{"compound": "PdCoOS", "space_group": "R3m", "method": "GGA-PBEsol", "unit-cell volume (hexagonal axes, Z = 3) [Å³]": 151.5}
{"compound": "monazite-type CaSeO4", "space_group": "P21/c", "method": "r²SCAN", "unit-cell volume [Å³]": 314.4, "number of atoms in the cell": 24, "volume per atom [Å³]": 13.10}